{"compound": "LiLa4AlO8", "space_group": "Cmmm", "method": "r2SCAN", "cell volume (Z = 2) [Å³]": 362.6}
{"compound": "orthorhombic Ag2GeS3", "space_group": "Cmc21, No. 36", "method": "PBEsol", "cell volume V (24 atoms) [Å³]": 517.9, "volume per atom [Å³]": 21.58}
{"compound": "rhombohedral Zn4K10Ge4Se3S14", "space_group": "R3m, No. 160", "method": "HSE06", "conventional cell volume (hexagonal axes) [Å³]": 2940, "number of atoms in the cell": 105}
{"compound": "SrNiAuGa", "space_group": "R3m", "method": "HSE06", "unit cell volume (hexagonal axes, Z = 3) [Å³]": 262.4, "volume per atom [Å³]": 21.87}
{"compound": "ThCr2Si2-type BaRu2As2", "space_group": "I4/mmm", "method": "PET-OMAD-S (machine-learned potential)", "unit cell volume [Å³]": 208.2, "number of formula units Z": 2}
{"compound": "trigonal Mo3ReS4Se2Te2", "space_group": "P3m1, No. 156", "method": "rVV10", "conventional cell volume [Å³]": 254.1, "number of atoms in the cell": 12}
{"compound": "γ''-NbNi3", "space_group": "I4/mmm", "method": "SevenNet-l3i5 (machine-learned potential)", "conventional cell volume [Å³]": 99.36, "number of atoms in the cell": 8}
{"compound": "Mg3Zn3S2Se2Te2", "space_group": "C2", "method": "WC", "unit cell volume (Z = 2) [Å³]": 612.8}
{"compound": "K2InH5", "space_group": "P4/mmm", "method": "r2SCAN", "unit cell volume (8 atoms) [Å³]": 140.4, "volume per atom [Å³]": 17.54}
{"compound": "tetragonal BiZnNa", "space_group": "P4/nmm, No. 129", "method": "r2SCAN", "volume of the unit cell (Z = 2) [Å³]": 154.9}
{"compound": "hexagonal close-packed Sr", "method": "rev-vdW-DF2", "cell volume [Å³]": 110.7, "number of atoms in the cell": 2, "volume per atom [Å³]": 55.37}
{"compound": "L12 Ni3Fe", "space_group": "Pm-3m, No. 221", "method": "r²SCAN+rVV10", "unit cell volume (4 atoms) [Å³]": 42.96}